Computed values

crystal  symmetry  system  method  E_vac − E_CBM [eV]
AlInSb2(100)  P-4m2  terminated by AlSb over InSb, from the bulk band edges  HSE06  3.77